DFT results

Calculations on Ca2MgPd4Si3 (P-4m2) with r²SCAN yield an E above hull of 39 meV per atom, a cohesive energy per atom of 4.39 eV atom⁻¹, a N(EF) of 0.50 per eV per atom, a band-structure Sommerfeld coefficient γ_band of 11.7 mJ/(mol K²) and a volumetric mass density of 5.64 g/cm³.